Li2ZnSnS4 (space group I-42m) by vdW-DF-C09 → lowest optical phonon at the zone centre (negative if imaginary) 90.33 cm⁻¹
Ta8In (space group I4/mmm), on the lattice of Ta8Al by PET-OMat-S (machine-learned potential) → lowest optical phonon at the zone centre (negative if imaginary) 65.59 cm⁻¹
NiCuTe (space group F-43m), at 5 GPa by PBEsol → lowest optical phonon at the zone centre (negative if imaginary) 140.8 cm⁻¹
IrRhCu2 (space group P4mm) by PBEsol → lowest optical phonon at the zone centre (negative if imaginary) 120.3 cm⁻¹, resistivity from phonons at 300 K (in the basal plane) 15.13 μΩ cm, resistivity from phonons at 300 K (along c) 15.84 μΩ cm, electron-phonon coupling constant λ 0.321, electrons' mean free path at 300 K 6.869 nm
MgFe6Ge4 (space group R-3m) by MACE-MPA-0 (machine-learned potential) → lowest optical phonon at the zone centre (negative if imaginary) 62.46 cm⁻¹
GaAsS4 (space group I-4) by PBEsol → lowest optical phonon at the zone centre (negative if imaginary) 79.32 cm⁻¹, mean electronic relative permittivity 6.440, long-wavelength refractive index (mean over directions) 2.538, birefringence (extraordinary less ordinary index) 0.088
YAgSn2S4 (space group P2/m), +2% uniaxial strain along [001] by r²SCAN → lowest optical phonon at the zone centre (negative if imaginary) -57.71 cm⁻¹
SrTiNb2O8 (space group C2/m) by PBEsol → lowest optical phonon at the zone centre (negative if imaginary) 59.98 cm⁻¹, mean electronic relative permittivity 4.166, long-wavelength refractive index (mean over directions) 2.041
Cu3Ga (space group Pm-3m) by PBEsol → lowest optical phonon at the zone centre (negative if imaginary) 157.3 cm⁻¹
Al3P2As (space group Imm2) by PBEsol → lowest optical phonon at the zone centre (negative if imaginary) 106.1 cm⁻¹, mean electronic relative permittivity 8.758, long-wavelength refractive index (mean over directions) 2.959
Mn3ZnC (space group Pm-3m) by r²SCAN → lowest optical phonon at the zone centre (negative if imaginary) 154.9 cm⁻¹
MnGaO3 (space group P63/mmc), on the lattice of NiGaO3 by r²SCAN → lowest optical phonon at the zone centre (negative if imaginary) -38.66 cm⁻¹